C1 N4 Nb1 Ti4 (P63mc, hexagonal) | isotropic Eliashberg theory in r2SCAN | superconducting Tc within the isotropic approximation to Eliashberg theory: 13.9 K
Ti2GaN (P63/mmc) | isotropic Eliashberg theory in r2SCAN | superconducting Tc within the isotropic approximation to Eliashberg theory: 0.0 K
Al1 Si3 Te6 (P312, trigonal), spin-orbit: if heavy | Eliashberg theory (on r2SCAN's linear response, with PBEsol's spin-orbit correction) | superconducting Tc within the isotropic approximation to Eliashberg theory: 2.1 K | superconducting transition temperature from anisotropic Eliashberg theory in r2SCAN, including any correction for spin-orbit coupling: 2.3 K | EPC constant λ: 0.64 | ω_log (r2SCAN, with any SOC correction): 10.2 meV | Sommerfeld coefficient γ (r2SCAN, SOC-corrected where applicable): 17.67 mJ/(mol K²) | intrinsic London penetration depth from r²SCAN, with any correction for spin-orbit coupling: 129 nm
B2 Mg3 O2 (R-3m, rhombohedral) | isotropic Eliashberg theory in r2SCAN | superconducting Tc within the isotropic approximation to Eliashberg theory: 12.8 K
B1 S3 Sc4 (Cmmm, orthorhombic) | isotropic Eliashberg theory in r2SCAN | superconducting Tc within the isotropic approximation to Eliashberg theory: 0.0 K